First-principles data

crystal; space group; functional; C11 [GPa]; C12 [GPa]; C13 [GPa]; C22 [GPa]; C23 [GPa]; C33 [GPa]
Mg4Ag5Au; C2/m; DFT (r2SCAN); 109; 72.2; 62.0; 138; 33.5; 139